At the MS2 level, Sb (antimony) (P63/mmc, No. 194) shows a conventional cell volume (2 atoms) of 56.72 Å³. At the r2SCAN+rVV10 level, C15H17ClO (P21, No. 4) shows a conventional cell volume (Z = 2) of 615.4 Å³. At the HISS level, NaBaAgSnSe4 (I-4, No. 82) shows a conventional cell volume of 465.7 Å³ and a number of formula units Z of 2. At the r2SCAN level, BiIn4Sb3O16 (P-1, No. 2) shows a conventional cell volume (24 atoms) of 300.2 Å³. At the r2SCAN level, LiSrMgSn2 (I-4m2) shows a conventional cell volume (10 atoms) of 270.1 Å³. According to PET-OMat-S (machine-learned potential), ZrTiSiGe (Pm, No. 6) has a conventional cell volume of 136.4 Å³ and a number of formula units Z of 2. According to PBEsol+SOC, Nb2Tl (I4/mmm, No. 139) has a conventional cell volume of 114.2 Å³, a number of atoms in the cell of 6 and a volume per atom of 19.04 Å³. At the rVV10 level, Ga2BrCl (Amm2, No. 38) shows a conventional cell volume of 224.2 Å³ and a number of atoms in the cell of 8. At the PET-OMat-S (machine-learned potential) level, Cs2AuRhCl6 (Fm-3m, No. 225) shows a conventional cell volume of 1088 Å³ and a number of atoms in the cell of 40. At the revTPSS level, TiTaMoAl9 (Fmm2) shows a conventional cell volume (Z = 4) of 733.1 Å³. At the HSE06 level, Y2PdMn3Al4 (P-4m2, No. 115) shows a conventional cell volume of 196.7 Å³, a number of atoms in the cell of 10 and a volume per atom of 19.67 Å³. According to r2SCAN+rVV10, TlCuSiTe3 (P2221, No. 17) has a conventional cell volume (Z = 2) of 344.9 Å³ and a volume per atom of 28.74 Å³. According to revPBE, NH4Cl (P-43m) has a conventional cell volume (Z = 1) of 63.24 Å³ and a volume per atom of 10.54 Å³. According to r2SCAN0, GdC2 (gadolinium dicarbide) (I4/mmm, No. 139) has a conventional cell volume (6 atoms) of 87.06 Å³. At the optB88-vdW level, ZnInGaGeN4 (Pm) shows a conventional cell volume (8 atoms) of 104.0 Å³ and a volume per atom of 13.01 Å³. At the r2SCAN0 level, Cu3SbSe4 (I-42m) shows a conventional cell volume of 360.5 Å³ and a number of formula units Z of 2.